DFT results

compound; space group; case; method; remark; result
Y6SbO12; No. 148; -; r2SCAN; -; net magnetization 0.1 Bohr magnetons per atom
Ba2UO2(PO4)2; No. 2; hole-type charge carriers; HSE06 + spin-orbit coupling; The holes are so heavy that they may hop rather than move in bands, which the calculation assumes; "S at carrier concentration 1e+18 cm⁻³ and T = 600 K 739 μV K⁻¹; S at carrier concentration 1e+19 cm⁻³ and T = 600 K 541 μV K⁻¹; S at carrier concentration 1e+20 cm⁻³ and T = 600 K 342 μV K⁻¹; S at carrier concentration 1e+21 cm⁻³ and T = 600 K 145 μV K⁻¹"
C16H16N2O5S; No. 2; -; r²SCAN+rVV10; -; formation enthalpy -0.3 eV/atom
R3m InGaZnO4(11-20) on Pnnm RuSb2(010); -; -; r²SCAN+rVV10 with HSE06 band edges; -; "ΔEv (InGaZnO4 relative to RuSb2) -1.87 eV; ΔEc (InGaZnO4 relative to RuSb2) 0.597 eV"
Li3Zn2SbO6; No. 12; -; HSE06; -; computed electronic band gap 4.5 eV
Ca2Au2In; No. 127; -; r2SCAN; -; "In NQCC (absolute value) 155 MHz; highest-frequency In NQR line 25.8 MHz"
KC4N3; No. 2; -; r2SCAN; -; "B/G ratio 2.32; longitudinal elastic wave velocity (vl) 3.42 km s⁻¹; shear wave velocity 1.79 km s⁻¹; mean acoustic wave velocity 2.00 km s⁻¹; Debye temperature TD 228 K; amorphous limit of the lattice thermal conductivity 0.57 W/(m·K)"
TiMoReS6; P3m1; at 1 GPa; r²SCAN+rVV10; -; "electronic density of states near the Fermi level (within about 0.2 eV) 0.328 states/eV per atom; spin polarisation near the Fermi level 50.11 %; largest on-site spin moment 0.477 μ_B"
MnScInS4; No. 74; -; r2SCAN; -; net magnetization 0.0 Bohr magnetons per atom
Cs2CaCdBr6; No. 164; -; r²SCAN+rVV10; -; me* 0.50 m₀
ordered Ba0.5Ca0.5MgGa; No. 164; -; r2SCAN; -; "optical dielectric constant (real part, 633 nm) 0.59; ε″(633 nm) 16"
InGeTe3(010); No. 11; 8.5 Å thin film; r²SCAN+D3(BJ)+SOC; -; work function 5.2 eV
low-cristobalite AlPO4; No. 20; negative charge carriers (e⁻); r²SCAN + spin-orbit coupling; -; "S at carrier concentration 1e+18 cm⁻³ and T = 600 K -506 μV K⁻¹; S at carrier concentration 1e+19 cm⁻³ and T = 600 K -310 μV K⁻¹; S at carrier concentration 1e+20 cm⁻³ and T = 600 K -133 μV K⁻¹"
EuCmZrVO6; Cm; -; HSE06; -; "largest magnitude of the magnetisation integrated over one Eu-centred atomic sphere 6.70 μ_B; magnitude of the largest Cm magnetic moment within an atomic sphere 6.40 μ_B; largest magnitude of the magnetisation integrated over one V-centred atomic sphere 1.55 μ_B"
Ga on top of AlAs (001); -; -; r2SCAN; -; interfacial energy γ 0.67 J m-2
CrCl2; No. 14; -; r²SCAN+U shifted to the HSE06 gap; -; "principal refractive index at 589 nm (axis inclined 13° to c) 1.82; refractive index at 589 nm for light polarized along b 1.84; RI at 589 nm (vibration direction 14° from a) 1.92"
CoTi6N4; No. 63; -; r2SCAN; -; Co local moment 0.70 μ_B
Nb5Mo4Ru; No. 123; -; r2SCAN; -; "first-neighbor distance r(Nb–Mo) 2.76 angstrom; first-neighbor distance r(Nb–Ru) 2.78 angstrom"
MnZr2TaO8; No. 12; 300 K; r²SCAN+U; -; "phononic part of the thermal conductivity 7.2 W/(m·K); kL (no isotope scattering) 7.3 W/(m·K); lattice thermal conductivity at a grain size of 100 nm 5.3 W/(m·K); lattice thermal diffusivity (D_lat) 2.7 mm²/s; CV 2.65 MJ/(m³ K); heat-capacity-weighted anharmonic phonon linewidth as a percentage of frequency 2.8"
Gd3UO7; No. 2; -; r²SCAN+U; -; volume per atom 15 Å3/atom
RbBr2F11; No. 140; -; r2SCAN; -; "energy above hull (E_hull) 14 meV atom⁻¹; cohesive energy per atom 2.25 eV/atom; D_calc 2.80 g cm⁻³"
Heusler Ni2ZrIn; Fm-3m; (111) surface, ending in half a plane of In over Ni; r2SCAN; -; surface formation energy 1.9 J m-2
CH4O7P2Pu; No. 2; -; r²SCAN+rVV10; -; "elastic stiffness constant C44 29.0 GPa; elastic stiffness constant C55 29.4 GPa; elastic stiffness constant C66 29.4 GPa; elastic stiffness constant C14 5.4 GPa; elastic stiffness constant C15 -6.1 GPa; elastic stiffness constant C16 -13.6 GPa"
Na2MnCr2Se6; No. 12; -; r2SCAN; -; "phonon band centre 164 1/cm; Debye temperature θD from the average phonon frequency 315 K; largest gap in the phonon spectrum 0 1/cm; ZPE 30.5 meV atom⁻¹; constant-volume specific heat (Cv, 298 K) 0.381 J/(g K)"
Ti2Pt9In; No. 123; -; r²SCAN+SOC; -; electronic density of states near the Fermi level (within about 0.4 eV) 0.398 states/eV per atom
Remeika phase Sm3Rh4Sn13; -; -; r2SCAN; -; total DOS at the Fermi energy calculated with SOC 0.32 per eV per atom
Ca3Mg3Zn; No. 11; -; r2SCAN; -; ρλ figure of merit along the worst transport axis 34.7 ×10⁻¹⁶ Ω m²
La3MoC3; No. 63; -; r2SCAN; -; "optical dielectric constant (real part, 633 nm) 9.2; ε″(633 nm) 14"
Th2CuAuAl6; No. 99; -; r2SCAN; -; "plasma energy ħω_p 2.76 eV; r.m.s. Fermi speed 3.66 ×10⁵ m/s; λ × ρ0 26.1 ×10⁻¹⁶ Ω m²; ωp,min 2.58 eV; largest principal plasma frequency 2.84 eV; ρλ product along the best axis 25.1 ×10⁻¹⁶ Ω m²"
V3MoO6; R3; double counting: fixed, bands: pbesol, kelvin: 600; PBEsol+DMFT at 600 K with a fixed double counting; -; DMFT magnetic-ion character of the band-edge states (lesser of the two edge values, 0 if there is no gap or a broad band defines it) 0.00 %
Hf2WCr3; R-3m; -; r2SCAN; -; total spin magnetization with SOC 0.10 μB per formula unit
La2CuAu3Sn4; No. 115; ε_biax = +1.6% in the (110) plane; vdW-DF3-opt1; -; electronic density of states near the Fermi level (within about 0.2 eV) 0.403 states/eV per atom